Simulation summary

- CsCl-type MgTe: HSE06 density 5.00 g/cm^3, signed distance to the hull of all other phases (positive above) 638 meV atom⁻¹; vs observed: MgTe (phase not stated): density 3.86 g/cm³ (hexagonal)